Simulation summary

cesium silver chromium chloride (CsAgCrCl6) (C2) | HSE06 | calculated min. direct gap 1.61 eV
Cu2MnGeS4 (I-42m) | r2SCAN | ΔH_f -0.61 eV atom⁻¹
Al0.8125Ga0.1875As0.4375Sb0.5625/GaSb heterostructure, coherently strained to (001)-oriented AlP0.1875Sb0.8125 | HSE06+SOC | conduction band discontinuity ΔE_c (positive if higher in GaSb) -0.118 eV | valence band discontinuity ΔE_v (positive if higher in Al0.8125Ga0.1875As0.4375Sb0.5625) -0.619 eV | calculated bandgap of Al0.8125Ga0.1875As0.4375Sb0.5625 1.391 eV | calculated bandgap of GaSb 0.654 eV
ScCu3Ga2O6 (P-3m1) | PET-MAD-S 1.6 (machine-learned potential) | incompressibility 160 GPa
Zr3O3N2 (Cmcm) | r2SCAN | density 5.06 g/cm^3 | energy relative to competing phases 7 meV/atom | energy of cohesion 7.30 eV atom⁻¹
Ba-Mg-Ag-Ga compound BaMg2AgGa (I4mm) | r2SCAN | ΔH_f -0.28 eV atom⁻¹
AlMgBa2BO6 (R3m) | r2SCAN | volume 13.4 Å³ per atom
GaBN2 (P3m1), +1% biaxial strain in the (0001) plane | PBEsol | lowest optical-branch frequency at the BZ center (negative for an imaginary mode) 259.0 cm-1 | ⟨ε_∞⟩ 5.466 | long-wavelength index of refraction (isotropic average) 2.338 | birefringence Δn (n_e − n_o) 0.059
Fe-Al-Sn compound Fe6AlSn (P4/mmm) | WC | ΔH_f -0.07 eV atom⁻¹
Ba-Ni-Zn compound Ba3NiZn2 (Pnma) | r2SCAN | mean Ba Bader volume 37.3 Å3 | mean Ni Bader volume 25.0 Å3 | mean Zn Bader volume 37.3 Å3
GaZn2O2N (P63mc) | r2SCAN | density 5.86 g/cm^3 | energy relative to competing phases 4 meV/atom | energy of cohesion 4.02 eV atom⁻¹
YRbTe2O8 (C2/c) | HSE06 | calculated min. direct gap 3.91 eV | calculated band gap with SOC 3.90 eV | calculated lowest direct bandgap including spin-orbit interaction 3.91 eV
1T-ZrSe2, evaluated at temperature T = 600 K | r2SCAN+rVV10 | median free path ℓ of the phonons that carry heat 25 nm | median speed of heat-carrying phonons 2.7 km/s | median relaxation time τ of the heat carriers 8.1 ps
HfS3 (P21/m), at 600 K | r2SCAN+rVV10 | κ_ph 5.5 W m⁻¹ K⁻¹ | lattice thermal conductivity without isotope scattering 5.5 W m⁻¹ K⁻¹ | lattice thermal conductivity at a grain size of 100 nm 3.6 W m⁻¹ K⁻¹ | phononic thermal diffusivity 2.8 mm²/s | C_V/V 1.96 MJ/(m³ K) | heat-capacity-weighted anharmonic linewidth-to-frequency ratio in percent 3.2
NiSnS2O8 (C2/m) | r2SCAN+U shifted to the HSE06 gap | direct-transition absorption onset at α = 1 × 10⁴ cm⁻¹ 5.07 eV | calculated onset energy in excess of the band gap E_g 0.07 eV | direct-transition absorption onset at α = 10 × 10⁴ cm⁻¹ 5.82 eV | absorption coefficient at 589 nm from direct transitions 0.00 per μm | limiting efficiency of a 0.5-micrometre-thick solar cell based on the direct absorption spectrum 0.0 %
orthorhombic TiBaO3, titanium self-interstitial | r2SCAN with HSE06 band edges (remark: further charges may be stable; By its imaginary polar vibration the perfect crystal would distort at 0 K, and these numbers are for the undistorted form) | no. of unpaired e⁻ (charge +4) 0.00 | no. of unpaired e⁻ (charge +3) 1 | no. of unpaired e⁻ (charge +2) 0.00